r2SCAN meta-GGA predicts that YBiO₃ (R3c) has a sum of the elastic compliance constants s11 and s12 at 0 K of 6.10 1/TPa, a compliance coefficient S13 (0 K) of -1.39 1/TPa and a compliance coefficient S33 (0 K) of 14.6 1/TPa.